Computed values

RbGeH (space group P21/m, monoclinic) | r2SCAN | net moment per formula unit: 0.00 μB
GdTi4C2O4 (space group P2/m, monoclinic) | r2SCAN (remark: the magnetic order is undecided) | net moment per formula unit: 6.96 μB
CsTi2Cl7 (space group P2/c) | r²SCAN+U+rVV10 | net moment per formula unit: 0.00 μB
GaTiF6 (space group P-1) | r²SCAN+U (remark: the magnetic order is undecided) | net moment per formula unit: 1.00 μB
MnVS4 (space group Cmmm, orthorhombic) | revPBE (remark: another spin order may be lower) | net moment per formula unit: 1.86 μB
MnFeIr2O6 (space group C2/m, monoclinic) | PBE+U | net moment per formula unit: 0.44 μB
Cd2MnTe3 (space group P63mc, hexagonal) | HSE06 (remark: not the ground state) | net moment per formula unit: 5.00 μB
LaReN3 (space group Pm-3m) | r²SCAN+rVV10 | net moment per formula unit: 0.00 μB